DFT results

DFT-PBEsol gives UB₄ (P4/mbm, No. 127) a unit-cell volume of 190.2 Å³, a number of atoms in the cell of 20 and a volume per atom of 9.510 Å³. DFT-PBEsol gives Ni2BiSb (Amm2) a unit-cell volume of 138.4 Å³, a number of atoms in the cell of 8 and a volume per atom of 17.30 Å³. DFT-r2SCAN predicts that LiYBe₂O₄ (I-4, No. 82) has a unit-cell volume (Z = 2) of 144.6 Å³. DFT-PBEsol gives LiV2O4 (Fd-3m) a unit-cell volume (Z = 8) of 540.9 Å³. TPSS gives YTiO₃ (Pm-3m, No. 221) a unit-cell volume of 58.17 Å³ and a number of formula units Z of 1. DFT-r2SCAN gives Li₂AlNF₂ (P4/nmm, No. 129) a unit-cell volume of 96.96 Å³ and a number of atoms in the cell of 12. DFT-PBEsol predicts that RbKLiP (P6₃mc, No. 186) has a unit-cell volume (Z = 2) of 252.7 Å³ and a volume per atom of 31.59 Å³. DFT-r2SCAN gives LiAlTi₂N₄ (P2/m, No. 10) a unit-cell volume (8 atoms) of 72.16 Å³.